At the PET-OMat-S (machine-learned potential) level, CaCd2S3 (Cmmm) shows a conventional cell volume (12 atoms) of 301.7 Å³. According to r2SCAN+rVV10, Al1 Bi2 O5 (C2/c, monoclinic) has a conventional cell volume of 921.6 Å³, a number of atoms in the cell of 64 and a volume per atom of 14.40 Å³. According to r²SCAN, Al3 Ni2 Pd1 (P4/mmm, tetragonal) has a conventional cell volume (6 atoms) of 75.42 Å³. At the MEAM (force field) level, FeCoNi (P3m1) shows a conventional cell volume (Z = 1) of 33.90 Å³ and a volume per atom of 11.30 Å³. According to LDA, BAs (P63/mmc) has a conventional cell volume (Z = 2) of 70.09 Å³. At the PBE+D3(BJ) level, WMoTe4 (Pmn21) shows a conventional cell volume (12 atoms) of 293.8 Å³. At the r2SCAN+SOC level, TiPd3 (I4/mmm) shows a conventional cell volume of 118.7 Å³, a number of formula units Z of 2 and a volume per atom of 14.84 Å³. According to GGA-PBEsol, Ag1 Cs1 K1 Sb1 (Ama2, orthorhombic) has a conventional cell volume of 592.9 Å³ and a number of atoms in the cell of 16. At the GGA-PBEsol level, Te1 Y1 (P-6m2, hexagonal) shows a conventional cell volume of 56.62 Å³ and a number of formula units Z of 1. According to r²SCAN, Cd1 Mg1 O2 (Cm, monoclinic) has a conventional cell volume of 221.6 Å³ and a number of formula units Z of 4. According to PET-OMat-S+D3(BJ) (machine-learned potential), Cl1 S1 Zn1 (P2_1/m, monoclinic) has a conventional cell volume of 112.6 Å³ and a number of atoms in the cell of 6. At the r²SCAN level, Al1 Cs5 O4 (C2/c, monoclinic) shows a conventional cell volume of 1075 Å³ and a number of atoms in the cell of 40. According to r2SCAN+rVV10, Al2 Cu1 F15 In2 (P-1, triclinic) has a conventional cell volume of 466.0 Å³ and a number of formula units Z of 2. According to r2SCAN+rVV10, As2 Ba2 Pd1 (C2/m, monoclinic) has a conventional cell volume of 571.2 Å³ and a number of formula units Z of 4. At the r²SCAN level, Ga2 Hf5 Ru6 (I4/mmm, tetragonal) shows a conventional cell volume (Z = 2) of 420.9 Å³. According to GGA-PBE, Hf1 Se4 Zr1 (R-3m, rhombohedral) has a conventional cell volume (hexagonal axes) of 408.5 Å³ and a number of atoms in the cell of 18.